First-principles data

1. ordered Mg₀.₂Zn₀.₈Se (P3m1): hybrid DFT (HSE06) volume of the conventional unit cell (20 atoms) 476.4 Å³
2. Ni-Pd compound Ni₂Pd₃ (I4/mmm): DFT (r2SCAN) volume of the conventional unit cell (Z = 2) 134.1 Å³
3. tantalum tungsten carbide TaWC₂ (P4/mmm): SCAN volume of the conventional unit cell 42.51 Å³, number of atoms in the cell 4
4. hafnium cobalt boride HfCo₂B₂ (I4/mmm): r2SCAN+rVV10 volume of the conventional unit cell 99.38 Å³, number of formula units Z 2